First-principles data

hybrid DFT (HSE06) gives SrSb2Te4 (Cmcm) a calculated band gap of 0.51 eV. hybrid DFT (HSE06) predicts that L10 VRh (at 6 GPa) has a calculated band gap of 0.00 eV. DFT (r2SCAN) predicts that Rb(O2)2 (Cmce) has a calculated band gap of 0.00 eV. hybrid DFT (HSE06) gives PtNiAl2 (Fm-3m) a calculated band gap of 0.00 eV. vdW-DF-C09 gives Ti2VPtN (P4/mmm) ((110) plane strained biaxially by -1.5%, remaining dimensions unchanged) a calculated band gap of 0.00 eV. hybrid DFT (HSE06) predicts that La(SeO3)F (P2_1/c) has a calculated band gap of 5.39 eV. r2SCANh predicts that B2Al4P5As (P3m1) (+1.5% (0001) biaxial strain) has a calculated band gap of 1.46 eV. hybrid DFT (HSE06) gives LaZrSe3 (Cmcm) a calculated band gap of 0.00 eV.